DFT results

At the DD-RSH-CAM level, a fluorine-site vacancy in Te₂O₃F₂ (P1̄) (2i site at (0.39, 0.8, 0.52)) (remark: further charges may be stable) shows a transition level ε(1+/1-) measured from the VBM of 3.74 eV and a transition level ε(1+/1-) measured down from the CBM of 2.10 eV. At the r²SCAN level, Sr₆PdAg₂ (P2₁/c) shows a density of electronic states at εF of 0.66 per eV per atom. According to r²SCAN+rVV10 shifted to the HSE06 gap, LiYPaSe₄ (Imma) has a long-wavelength index of refraction of 2.31, an ε∞ of 5.31, an optical constant n at 589 nm of 2.48, a birefringence in the long-wavelength limit of 0.058, a birefringence (λ = 589 nm) of 0.032 and a photon energy at which the direct absorption coefficient reaches 1 μm⁻¹ of 2.14 eV. At the r²SCAN level, YFe3 (P63/mmc) (remark: metallic, and in good metals electrons carry most of the heat) shows a K/G of 2.04, a longitudinal wave velocity of 5.21 km s⁻¹, a transverse sound velocity of 2.84 km s⁻¹, a mean acoustic wave velocity of 3.16 km s⁻¹, a Debye temperature TD of 376 K and a κL,min of 0.96 W/m·K. At the r²SCAN+U level, the (100) surface plane of Sr₂CoF₆ (P2₁/c) (F termination above Sr, F and F) shows an E_surf of 0.44 J/m2. According to r²SCAN, Tm₂Pt (Pnma) has a N_5d(EF) of Tm in states/(eV·Tm atom) of 0.90 and a N_5d(EF) of Pt in states/(eV·Pt atom) of 0.13. According to r²SCAN+U, AgNiFeF6 (P-31c) has a one-dimensional r.m.s. amplitude of vibration of silver atoms at 0 K of 0.047 Å, a one-dimensional r.m.s. amplitude of vibration of nickel atoms at 0 K of 0.045 Å, a one-dimensional r.m.s. amplitude of vibration of iron atoms at 0 K of 0.044 Å and a one-dimensional r.m.s. amplitude of vibration of fluorine atoms at 0 K of 0.067 Å. At the r²SCANh level, LiCu₈Al₂₇As₁₈Se₁₈ (P4̄m2) shows a computed electronic band gap of 2.03 eV. At the MN12-SX level, SrPbSSe (R3m) shows a computed min. direct gap of 2.483 eV. At the r²SCAN+U level, Li₃W(PO₄)₂ (C2/m) shows a hole effective mass at 3° from the normal to the bc plane of 18 m_e and an effective mass of holes in the b direction of 18 m_e. According to r²SCAN+rVV10, glassy GeSiTeSe (atomic ratio Ge:Si:Te:Se = 7:9:62:22) (remark: a learned potential made the glass; this method failed its lab check; its conductivities tend to be low) has a 100 K thermal conductivity by the Allen-Feldman (AF) method of 0.116 W/m·K, a 150 K thermal conductivity by the Allen-Feldman (AF) method of 0.120 W/m·K, a 200 K thermal conductivity by the Allen-Feldman (AF) method of 0.121 W/m·K, a 250 K thermal conductivity by the Allen-Feldman (AF) method of 0.122 W/m·K, a 400 K thermal conductivity by the Allen-Feldman (AF) method of 0.123 W/m·K and a 500 K thermal conductivity by the Allen-Feldman (AF) method of 0.123 W/m·K. At the r²SCAN+U level, MnAlCrO₄ (Imma) (remark: without LO-TO splitting) shows a highest optical phonon frequency at Γ of 727 1/cm. At the rVV10 level, Hf₄TiS₆Se₄ (P3m1) (ε_[11̄00] = -1%, uniaxial) shows an E(ε) − E(0) of 0.746 meV per atom and a uniaxial normal stress (compression negative) of -1.169 GPa. According to r²SCAN, Ba2Zr2O5 (P4/mmm) has an optical reflectivity R at 450 nm of 13 %, an optical reflectivity R at 550 nm of 11 %, an optical reflectivity R at 633 nm of 13 % and an optical reflectivity R at 650 nm of 13 %. According to r²SCAN+rVV10 shifted to the HSE06 gap, KRhH2Cl8 (P-1) has a computed absorption onset relative to the band gap of 0.01 eV and a photon energy at which the direct absorption coefficient reaches 10 μm⁻¹ of 0.83 eV. According to r²SCAN, AlGaTeSSe (Pc) (+2.25% shear, axes [100] and [010]) has a me* of 1.03 m_e.